Crystal, Method, Remark, Result
Nb(100)/monolayer GaSe junction, r2SCAN+rVV10, the sheet didn't stay whole, work of adhesion W_adh for rigid separation 5.23 J/m²; interfacial spacing 1.61 Å; work function Φ of the contact 3.68 eV; vacuum-level shift ΔE_vac upon sheet adsorption 1.30 eV
WSi₂(110)/monolayer MoSSe (Se side down) junction, r2SCAN+rVV10, -, work of adhesion W_adh for rigid separation 0.761 J/m²; interfacial spacing 2.86 Å; work function Φ of the contact 4.33 eV; vacuum-level shift ΔE_vac upon sheet adsorption 0.723 eV
Al(111)/monolayer GeS junction, r2SCAN+rVV10, -, work of adhesion W_adh for rigid separation 0.572 J/m²; interfacial spacing 2.80 Å; work function Φ of the contact 4.111 eV; vacuum-level shift ΔE_vac upon sheet adsorption 0.101 eV
monolayer BiOI on VSe2, r2SCAN+rVV10, -, work of adhesion W_adh for rigid separation 0.245 J/m²; interfacial spacing 3.539 Å; work function Φ of the contact 5.217 eV
1T-TaS₂/monolayer WSe₂ junction, r2SCAN+rVV10, -, work of adhesion W_adh for rigid separation 0.353 J/m²; interfacial spacing 3.20 Å; work function Φ of the contact 5.20 eV; vacuum-level shift ΔE_vac upon sheet adsorption -0.193 eV
Hf(101̄0)/monolayer MoTe₂ junction, r2SCAN+rVV10, -, work of adhesion W_adh for rigid separation 1.734 J/m²; interfacial spacing 2.409 Å; work function Φ of the contact 4.004 eV; vacuum-level shift ΔE_vac upon sheet adsorption 0.398 eV
WSi₂(110)/monolayer MoS₂ junction, r2SCAN+rVV10, the sheet didn't stay whole, work of adhesion W_adh for rigid separation 1.031 J/m²; interfacial spacing 2.526 Å; work function Φ of the contact 4.261 eV
Mo(111)/monolayer TiS₃ junction, r2SCAN+rVV10, the sheet didn't stay whole, work of adhesion W_adh for rigid separation 5.36 J/m²; interfacial spacing 1.57 Å; work function Φ of the contact 4.09 eV; vacuum-level shift ΔE_vac upon sheet adsorption 0.758 eV
monolayer HfS2 on Bi(01-12), r2SCAN+rVV10, -, work of adhesion W_adh for rigid separation 0.344 J/m²; work function Φ of the contact 4.264 eV
Cu(111)/monolayer TiS₃ junction, r2SCAN+rVV10, the sheet didn't stay whole, work of adhesion W_adh for rigid separation 1.928 J/m²; interfacial spacing 2.152 Å; work function Φ of the contact 4.865 eV; vacuum-level shift ΔE_vac upon sheet adsorption 0.206 eV
monolayer MoSSe (Se side down) on Ti2CCl2, r2SCAN+rVV10, -, work of adhesion W_adh for rigid separation 0.303 J/m²; interfacial spacing 3.29 Å; work function Φ of the contact 4.62 eV; vacuum-level shift ΔE_vac upon sheet adsorption 0.876 eV
monolayer ZrSe2 on VSe2, r2SCAN+rVV10, -, work of adhesion W_adh for rigid separation 0.269 J/m²; interfacial spacing 3.38 Å; work function Φ of the contact 5.24 eV; vacuum-level shift ΔE_vac upon sheet adsorption 0.0809 eV
Ag(111)/monolayer WSSe (Se side down) junction, r2SCAN+rVV10, -, work of adhesion W_adh for rigid separation 0.607 J/m²; interfacial spacing 2.89 Å; work function Φ of the contact 4.62 eV; vacuum-level shift ΔE_vac upon sheet adsorption 0.117 eV
monolayer PtTe2 on Al(111), r2SCAN+rVV10, -, work of adhesion W_adh for rigid separation 0.758 J/m²; interfacial spacing 2.69 Å; work function Φ of the contact 4.09 eV; vacuum-level shift ΔE_vac upon sheet adsorption 0.410 eV
Tl(0001)/monolayer MoTe₂ junction, r2SCAN+rVV10, -, work of adhesion W_adh for rigid separation 0.499 J/m²; interfacial spacing 3.15 Å; work function Φ of the contact 3.59 eV; vacuum-level shift ΔE_vac upon sheet adsorption 0.518 eV
PtTe/monolayer MoS₂ junction, r2SCAN+rVV10, -, work of adhesion W_adh for rigid separation 0.340 J/m²; interfacial spacing 3.354 Å; work function Φ of the contact 4.783 eV; vacuum-level shift ΔE_vac upon sheet adsorption 0.196 eV
Pd(100)/monolayer PbI₂ junction, r2SCAN+rVV10, the sheet didn't stay whole, work of adhesion W_adh for rigid separation 1.531 J/m²; interfacial spacing 2.271 Å; work function Φ of the contact 5.178 eV; vacuum-level shift ΔE_vac upon sheet adsorption -0.302 eV
TaN(110)/monolayer MoS₂ junction, r2SCAN+rVV10, -, work of adhesion W_adh for rigid separation 1.645 J/m²; interfacial spacing 2.456 Å; work function Φ of the contact 4.482 eV; vacuum-level shift ΔE_vac upon sheet adsorption 0.273 eV
monolayer SnS on WSi2(110), r2SCAN+rVV10, -, work of adhesion W_adh for rigid separation 1.480 J/m²; interfacial spacing 2.675 Å; work function Φ of the contact 4.312 eV; vacuum-level shift ΔE_vac upon sheet adsorption -0.476 eV
Al(100)/monolayer MoSi₂N₄ junction, r2SCAN+rVV10, -, work of adhesion W_adh for rigid separation 0.282 J/m²; interfacial spacing 3.63 Å; work function Φ of the contact 4.47 eV; vacuum-level shift ΔE_vac upon sheet adsorption -0.290 eV
TaN(110)/monolayer InSe junction, r2SCAN+rVV10, the sheet didn't stay whole, work of adhesion W_adh for rigid separation 3.850 J/m²; interfacial spacing 2.092 Å; work function Φ of the contact 4.347 eV; vacuum-level shift ΔE_vac upon sheet adsorption 1.001 eV
monolayer WSe2 on NbSe2, r2SCAN+rVV10, -, work of adhesion W_adh for rigid separation 0.310 J/m²; interfacial spacing 3.417 Å; work function Φ of the contact 5.799 eV; vacuum-level shift ΔE_vac upon sheet adsorption -0.473 eV
TiSe₂/monolayer arsenene junction, r2SCAN+rVV10, -, work of adhesion W_adh for rigid separation 0.307 J/m²; interfacial spacing 3.14 Å; work function Φ of the contact 5.54 eV; vacuum-level shift ΔE_vac upon sheet adsorption -0.272 eV
monolayer SnO on Ti2CCl2, r2SCAN+rVV10, -, work of adhesion W_adh for rigid separation 0.182 J/m²; interfacial spacing 3.773 Å; work function Φ of the contact 4.788 eV; vacuum-level shift ΔE_vac upon sheet adsorption 0.032 eV
CuZn(110)/monolayer PdSe₂ junction, r2SCAN+rVV10, the sheet didn't stay whole, work of adhesion W_adh for rigid separation 2.47 J/m²; interfacial spacing 2.11 Å; work function Φ of the contact 4.82 eV; vacuum-level shift ΔE_vac upon sheet adsorption 0.178 eV
PtTe₂/monolayer α-In₂Se₃ (octahedral In down) junction, r2SCAN+rVV10, -, work of adhesion W_adh for rigid separation 0.371 J/m²; interfacial spacing 2.982 Å; work function Φ of the contact 4.351 eV; vacuum-level shift ΔE_vac upon sheet adsorption -0.562 eV
Cu(110)/monolayer PtTe₂ junction, r2SCAN+rVV10, -, work of adhesion W_adh for rigid separation 1.337 J/m²; interfacial spacing 2.40 Å; work function Φ of the contact 4.476 eV
Nb(110)/monolayer WSSe (Se side down) junction, r2SCAN+rVV10, -, work of adhesion W_adh for rigid separation 1.368 J/m²; interfacial spacing 2.457 Å; work function Φ of the contact 4.723 eV; vacuum-level shift ΔE_vac upon sheet adsorption 0.111 eV
monolayer α-In2Se3 (octahedral In down) on Ti3C2Cl2, r2SCAN+rVV10, -, work of adhesion W_adh for rigid separation 0.272 J/m²; interfacial spacing 3.421 Å; work function Φ of the contact 4.271 eV; vacuum-level shift ΔE_vac upon sheet adsorption -0.334 eV
Au(111)/monolayer HfSe₂ junction, r2SCAN+rVV10, -, work of adhesion W_adh for rigid separation 0.556 J/m²; interfacial spacing 2.89 Å; work function Φ of the contact 5.32 eV; vacuum-level shift ΔE_vac upon sheet adsorption -0.376 eV
Al(100)/monolayer α-In₂Se₃ (tetrahedral In down) junction, r2SCAN+rVV10, -, work of adhesion W_adh for rigid separation 0.287 J/m²; interfacial spacing 3.41 Å; work function Φ of the contact 4.36 eV; vacuum-level shift ΔE_vac upon sheet adsorption 1.31 eV
Sb(011̄2)/monolayer PtTe₂ junction, r2SCAN+rVV10, -, work of adhesion W_adh for rigid separation 0.398 J/m²; interfacial spacing 3.322 Å; work function Φ of the contact 4.256 eV; vacuum-level shift ΔE_vac upon sheet adsorption 0.175 eV